According to r²SCAN, a Pt<sub>5</sub>Ga<sub>3</sub>/aluminum nitride (10-10) Schottky contact has an interfacial energy γ of 1.88 J/m2.
At the r²SCAN level, IrNi (space group #12) shows a plasma energy of 5.57 eV, a √⟨v_F²⟩ of 3.68 ×10⁵ m/s, a ρλ of 6.54 ×10⁻¹⁶ Ω m², a minimum unscreened plasma frequency of 3.89 eV, a max. plasma freq. of 6.49 eV and a figure of merit ρλ along the optimal transport axis of 5.34 ×10⁻¹⁶ Ω m².
According to r²SCAN, SnPd<sub>5</sub>Ca<sub>2</sub> (space group #107) has an absorption cross section per particle volume (C<sub>abs</sub>/V) for a small sphere immersed in water, 400 to 700 nm of 18 μm²/μm³ and an absorption cross section per particle volume (C<sub>abs</sub>/V) for a small sphere immersed in water, 700 to 1350 nm of 5.0 μm²/μm³.
According to r²SCAN+rVV10 with HSE06 band edges, a Se vacancy in CuYBaSe<sub>3</sub> (space group #63) (Wyck. 8f, x/a = 0, y/b = 0.36, z/c = 0.56) (remark: further charges may be stable) has a ZPL energy for hole capture by the +1 charge state of 0.91 eV, a relaxation energy for hole capture in charge state +1 of 0.60 eV, a mean phonon energy ħω for hole capture at q = +1 of 16 meV, a lower bound on the Huang–Rhys factor S for hole capture in charge state +1 of 38.1 and a ΔE<sub>b</sub> (classical, nonradiative hole capture, q = +1) of 0.04 eV.